Simulation summary

Ga1 Mg2 Sr8 [C2/m, No. 12]
functional: DFT (r2SCAN)
elastic constant (C11): 25.0 GPa
elastic constant (C12): 10.0 GPa
elastic constant (C13): 11.2 GPa
elastic constant (C22): 30.2 GPa
elastic constant (C23): 11.4 GPa
elastic constant (C33): 28.2 GPa

Al10 B12 Ba8 O41 [P-1, No. 2]
functional: DFT (r2SCAN)
elastic constant (C45): 0.2 GPa
elastic constant (C46): 5.1 GPa
elastic constant (C56): 8.3 GPa

Mo1 Pd4 Ta1 [Pmmm, No. 47]
functional: DFT (r2SCAN)
elastic constant (C44): 136 GPa
elastic constant (C55): 60.3 GPa
elastic constant (C66): 130 GPa

YCuZn11 [C2/m]
functional: DFT (r2SCAN)
elastic constant (C46): 0.7 GPa